First-principles data

## BiSiTe3 in P-31m
ensemble Monte Carlo (on r2SCAN's valleys corrected by HSE06) results
fall of the electrons' velocity between the field of its maximum and twice that field: 21 %
maximum drift velocity of electrons: 0.978 10⁷ cm/s
field at which electrons reach 90% of their maximum velocity: 9.6 kV/cm
electron mobility along the field by Monte Carlo: 1200 cm²/(V s)
field at the electrons' peak velocity: 15 kV/cm